DFT results

1:2 ordered perovskite barium magnesium tantalate was studied in hybrid DFT (HSE06), where its conventional cell volume (15 atoms) equals 204.6 Å³ and its volume per atom equals 13.64 Å³.

BiInPd₂Zr₂ [I4̄2d] was studied in PET-OMAD-S (machine-learned potential), where its conventional cell volume equals 516.4 Å³ and its number of atoms in the cell equals 24.

Within SevenNet-0+D3(BJ) (machine-learned potential), Sn₆SiO₈ [F4̄3m] is found to have a conventional cell volume (60 atoms) of 1066 Å³.

Sc2O2Se [Immm] was studied in DFT (PBEsol), where its conventional cell volume equals 163.4 Å³ and its number of atoms in the cell equals 10.

Within MACE-MPA-0 (machine-learned potential), ScLuLa₆O₂ [Fm3̄m] is found to have a conventional cell volume of 1088 Å³ and a number of atoms in the cell of 40.

Within r²SCAN+rVV10, CrSiSe3 [R-3] is found to have a conventional cell volume (hexagonal axes, Z = 6) of 660.3 Å³.

RhCoNb₆ [Pm3̄] was studied in DFT (PBEsol), where its conventional cell volume equals 129.8 Å³, its number of atoms in the cell equals 8 and its volume per atom equals 16.22 Å³.

VZrC₂ [R3̄m] was studied in r²SCAN+SOC, where its conventional cell volume (hexagonal axes) equals 130.7 Å³ and its number of formula units Z equals 3.

SnHfPb₂O₆ [P4/mmm] was studied in DFT (PBEsol), where its conventional cell volume (10 atoms) equals 137.5 Å³ and its volume per atom equals 13.75 Å³.

Within r²SCAN+D4, As₂SO₆ [P2₁2₁2] is found to have a conventional cell volume of 254.0 Å³, a number of atoms in the cell of 18 and a volume per atom of 14.11 Å³.

Ag₃Ni₂Mn [Fd3̄m] was studied in DFT (r2SCAN), where its conventional cell volume equals 1395 Å³ and its number of atoms in the cell equals 96.

Pb2Cd2STe3 [C2/m] was studied in DFT (PBEsol), where its conventional cell volume equals 446.5 Å³ and its number of formula units Z equals 2.

Within DFT (r2SCAN), TiBeCs₂O₄ [Imm2] is found to have a conventional cell volume of 322.4 Å³ and a number of formula units Z of 2.

Within DFT (PBE), MgYGe [Cmcm] is found to have a conventional cell volume of 271.0 Å³ and a number of atoms in the cell of 12.

SnGaY₄N [Cmcm] was studied in DFT (r2SCAN), where its conventional cell volume equals 681.5 Å³, its number of formula units Z equals 4 and its volume per atom equals 24.34 Å³.

Within HSE06+D3, C₁₂As₄N₁₂BrF₃₁ [P1] is found to have a conventional cell volume (60 atoms) of 835.2 Å³ and a volume per atom of 13.92 Å³.

BeF₂ (beryllium fluoride) [P6/m] was studied in r²SCAN+rVV10, where its conventional cell volume (Z = 24) equals 1095 Å³.

Within PET-OMat-S (machine-learned potential), Ba2SrCdTe4 [Cmmm] is found to have a conventional cell volume of 644.0 Å³ and a number of atoms in the cell of 16.

LuHBr2 [P63/mmc] was studied in vdW-DF-C09, where its conventional cell volume (8 atoms) equals 161.8 Å³.

Li2SnBi [P4/mmm] was studied in r²SCAN+rVV10, where its conventional cell volume equals 88.48 Å³ and its number of formula units Z equals 1.

ZnPb₂SeF₄ [Pmn2₁] was studied in DFT (r2SCAN), where its conventional cell volume (32 atoms) equals 603.2 Å³.

Within DFT (r2SCAN), La2OSe2 [Cmc21] is found to have a conventional cell volume of 514.7 Å³, a number of formula units Z of 4 and a volume per atom of 25.74 Å³.

Within r²SCAN+rVV10, CaBrCl (calcium bromide chloride) [Pca2₁] is found to have a conventional cell volume (Z = 4) of 354.7 Å³.

Within hybrid DFT (HSE06), BiMnS₂Br [C2/m] (remark: not the ground state) is found to have a conventional cell volume (20 atoms) of 483.0 Å³.

Within r²SCAN+rVV10, Mo₂V₂O₁₁ [Pmmn] is found to have a conventional cell volume of 367.5 Å³, a number of atoms in the cell of 30 and a volume per atom of 12.25 Å³.

VNa₂CsO₄ [I4̄2m] was studied in PET-MAD-S 1.6 (machine-learned potential), where its conventional cell volume (Z = 2) equals 266.0 Å³.

Within r²SCAN+U, CuAuCrO5 [Cmmm] is found to have a conventional cell volume of 377.3 Å³, a number of atoms in the cell of 32 and a volume per atom of 11.79 Å³.

Within r²SCAN+rVV10, PH₄Br (phosphonium bromide) [P4/nmm] is found to have a conventional cell volume of 152.6 Å³, a number of formula units Z of 2 and a volume per atom of 12.72 Å³.

Within DFT (PBE), ordered W₀.₅Mo₀.₅ [Cmmm] is found to have a conventional cell volume of 63.98 Å³, a number of atoms in the cell of 4 and a volume per atom of 15.99 Å³.

Bi16O25 [I-42m] was studied in DFT (r2SCAN), where its conventional cell volume (82 atoms) equals 1365 Å³.

Within DFT (r2SCAN), Ti₃HfO₈ [C222] is found to have a conventional cell volume of 289.2 Å³ and a number of formula units Z of 2.

Within DFT (PBEsol), Tl₂LaAcTeSe₃ [Pm] is found to have a conventional cell volume of 265.6 Å³ and a number of atoms in the cell of 8.